First-principles data

compound, symmetry, theory, result
CsKCrF6 (cesium potassium chromium fluoride), P63mc, PBE+U, conventional cell volume 334.3 Å³; number of atoms in the cell 18
rutile titanium(IV) oxide, -, r²SCAN+D3, conventional cell volume (6 atoms) 61.92 Å³
CrCuSeTe, P3m1, MACE-MPA-0 (machine-learned potential), conventional cell volume (4 atoms) 79.59 Å³
TlAlF4 (thallium tetrafluoroaluminate), P4/mmm, rev-vdW-DF2, conventional cell volume 85.92 Å³; number of formula units Z 1
Pb2HfTiO6 (lead hafnium titanium oxide), Cm, PBEsol+U, conventional cell volume (20 atoms) 281.8 Å³
Hf2PbC, P63/mmc, SevenNet-0 (machine-learned potential), conventional cell volume 145.4 Å³; number of formula units Z 2
ZrTiNi4Si12 (zirconium titanium nickel silicide), C2/m, PBEsol, conventional cell volume 514.8 Å³; number of formula units Z 2
m-zirconium(IV) oxide, -, PET-OMAD-S (machine-learned potential), conventional cell volume (12 atoms) 139.3 Å³
CaCuO2 (calcium copper oxide), P4/mmm, PBE+D3, conventional cell volume 46.78 Å³; number of atoms in the cell 4
Na2Ca2O3 (sodium calcium oxide), I41md, PBE, conventional cell volume (Z = 4) 477.1 Å³
In2TeSe, P63mc, rev-vdW-DF2, conventional cell volume 265.4 Å³; number of formula units Z 2; volume per atom 33.18 Å³
AgInS2 (silver indium disulfide), R-3m, r2SCAN, "conventional cell volume (hexagonal axes, Z = 3) 239.4 Å³"